Calculated properties

When calcite-type AlBO3 (R-3c) is calculated with r2SCAN, from the elastic constants, the longitudinal sound speed of a polycrystal is 10.94 km/s, the shear sound speed of a polycrystal is 6.52 km/s and the Debye temperature from the elastic constants is 1067 K.